We ran vdW-DF2 on C<sub>2</sub>CoN<sub>2</sub>SSe (Cm) (remark: doubtful) and found that its volume of the unit cell (Z = 2) is 245.9 Å³.

When Cs2Pb2S3 (R-3m) is calculated with r2SCAN, the volume of the unit cell (hexagonal axes, Z = 3) is 887.5 Å³.

We ran r2SCAN on CoAu5 (P4/mmm) and found that its volume of the unit cell (6 atoms) is 99.70 Å³.

We ran rVV10 on GaSSbSe<sub>2</sub> (P3m1) and found that its volume of the unit cell (Z = 1) is 123.0 Å³ and its volume per atom is 24.59 Å³.

We ran r2SCAN+rVV10 on LiNiN (P21/c) and found that its volume of the unit cell is 112.0 Å³ and its number of formula units Z is 4.

When Na2Be4SiAs2 (I4/mmm) is calculated with HSEsol, the volume of the unit cell is 275.0 Å³ and the number of formula units Z is 2.

When Ag<sub>2</sub>O<sub>6</sub>SbTa (Imm2) is calculated with r2SCAN, the volume of the unit cell is 555.6 Å³ and the number of atoms in the cell is 40.

When Ag2HgZrS2TeSe (P1) is calculated with r2SCAN, the volume of the unit cell is 220.5 Å³ and the number of atoms in the cell is 8.

We ran r2SCAN+rVV10 on BrIPb (P3m1) and found that its volume of the unit cell (3 atoms) is 115.5 Å³.

When ZrTi3Si3Ge (Pm) is calculated with PET-OMat-S (machine-learned potential), the volume of the unit cell is 128.1 Å³ and the number of formula units Z is 1.

We ran PBEsol on F<sub>2</sub>N<sub>2</sub>PbV (Pm) and found that its volume of the unit cell is 83.25 Å³ and its number of atoms in the cell is 6.

When AlCuTe<sub>4</sub>Zn<sub>2</sub> (I-42m) is calculated with r2SCAN, the volume of the unit cell (Z = 2) is 447.5 Å³.

When LiNbO3-type O<sub>3</sub>TiZn (R3c) is calculated with HSE06, the volume of the unit cell (hexagonal axes) is 307.9 Å³, the number of atoms in the cell is 30 and the volume per atom is 10.26 Å³.

We ran r2SCAN on YPd4Ag (F-43m) and found that its volume of the unit cell is 419.3 Å³ and its number of atoms in the cell is 24.

We ran HSE06 on HgZn2Te3 (Imm2) and found that its volume of the unit cell (12 atoms) is 370.9 Å³ and its volume per atom is 30.91 Å³.

We ran r2SCAN on As<sub>3</sub>Ir<sub>4</sub>SbTe<sub>4</sub> (P1) and found that its volume of the unit cell is 246.9 Å³, its number of formula units Z is 1 and its volume per atom is 20.57 Å³.

When BaO<sub>6</sub>Pt<sub>2</sub> (P-31m) is calculated with r2SCAN, the volume of the unit cell (9 atoms) is 138.0 Å³.

When STaW (P4/nmm) is calculated with r2SCAN+rVV10, the volume of the unit cell (6 atoms) is 102.4 Å³.

When BiO<sub>4</sub>Ta (Cmmm) is calculated with PW91, the volume of the unit cell (Z = 2) is 176.4 Å³.

When Ca5V3O12 (Pnma) is calculated with r2SCAN+U, the volume of the unit cell is 1126 Å³, the number of atoms in the cell is 80 and the volume per atom is 14.07 Å³.

When D019 Fe<sub>3</sub>Sn (P6<sub>3</sub>/mmc) is calculated with PBE, the volume of the unit cell (Z = 2) is 111.4 Å³.

We ran PBEsol+D3 on AgBr<sub>6</sub>Ca<sub>2</sub>Li (R3) and found that its volume of the unit cell (hexagonal axes) is 804.1 Å³ and its number of formula units Z is 3.

When AcLaO<sub>6</sub>Sc<sub>2</sub> (Pmc2<sub>1</sub>) is calculated with PBE, the volume of the unit cell is 277.0 Å³ and the number of atoms in the cell is 20.

When CaO<sub>6</sub>SrTi<sub>2</sub> (I-42m) is calculated with r2SCAN, the volume of the unit cell is 232.3 Å³, the number of formula units Z is 2 and the volume per atom is 11.61 Å³.

When ordered Hf<sub>0.5</sub>Ti<sub>0.5</sub>O<sub>2</sub> (I4<sub>1</sub>md) is calculated with PBEsol, the volume of the unit cell is 273.6 Å³, the number of atoms in the cell is 24 and the volume per atom is 11.40 Å³.

When Br<sub>5</sub>N<sub>2</sub>P (P1) is calculated with rev-vdW-DF2, the volume of the unit cell is 247.3 Å³ and the number of formula units Z is 1.

When AgCd<sub>2</sub>H<sub>2</sub>Rh (P4/mmm) is calculated with r2SCAN, the volume of the unit cell (Z = 1) is 78.12 Å³ and the volume per atom is 13.02 Å³.

We ran GAM on HgPb<sub>2</sub>SeTe<sub>2</sub> (I4/mmm) and found that its volume of the unit cell (12 atoms) is 443.7 Å³.

When CsKRbSb (P-3m1) is calculated with r2SCAN+rVV10, the volume of the unit cell is 379.3 Å³ and the number of atoms in the cell is 8.

We ran PBE on Al<sub>2</sub>LuO<sub>6</sub>Y (P4/mmm) and found that its volume of the unit cell (Z = 1) is 100.4 Å³.

We ran r2SCAN on theta-Al<sub>2</sub>O<sub>3</sub> (C2/m) and found that its volume of the unit cell (20 atoms) is 187.4 Å³ and its volume per atom is 9.370 Å³.

When Ag<sub>2</sub>In<sub>2</sub>S<sub>3</sub>Se (C2) is calculated with r2SCAN, the volume of the unit cell is 406.6 Å³ and the number of formula units Z is 2.